Simulation summary

formula & space group & method & result \\
\hline
triclinic C16H40As2N2Se6 & P-1, no. 2 & r2SCAN+rVV10 & unit cell volume 690.4 Å³; number of formula units Z 1 \\
monoclinic Ge1 S1 Sn1 Te1 & Pm, no. 6 & optB86b-vdW & unit cell volume 111.7 Å³; number of formula units Z 1 \\
orthorhombic Bi1 H3 & Ama2, no. 40 & sX-LDA & unit cell volume 260.1 Å³; number of formula units Z 4 \\
hexagonal Be3 In2 O4 & P63/mmc, no. 194 & r2SCAN & unit cell volume (18 atoms) 274.1 Å³; volume per atom 15.23 Å³ \\
orthorhombic Ge2 N2 O1 & Cmc21, no. 36 & PBEsol & unit cell volume 277.0 Å³; number of atoms in the cell 20 \\
rhombohedral lithium osmate & R-3c, no. 167 & PBEsol & conventional cell volume (hexagonal axes, 30 atoms) 294.6 Å³; volume per atom 9.820 Å³ \\
orthorhombic aluminum oxyfluoride & Pnma, no. 62 & r2SCAN & unit-cell volume 370.4 Å³; number of formula units Z 12; volume per atom 10.29 Å³ \\
hexagonal Al1 Mg1 Y1 & P63/mmc, no. 194 & PET-OMAD-S (machine-learned potential) & conventional cell volume (6 atoms) 134.1 Å³ \\